Q: What does r2SCAN+U, scaled to measurement give for ordered Mg0.5Zn0.5S (space group P-4m2)?
A: The Mn²⁺ emission energy (r2SCAN+U) is 2.29 eV.

Q: What does r2SCAN+U, scaled to measurement give for MgLaSrSbO6 (space group P21)?
A: The Mn²⁺ emission energy (r2SCAN+U) is 1.89 eV.

Task: estimate the r2SCAN+U, scaled to measurement result for Zn2Ag3KCl8 (space group Pmn21).
Answer: Mn²⁺ emission energy (r2SCAN+U) 2.36 eV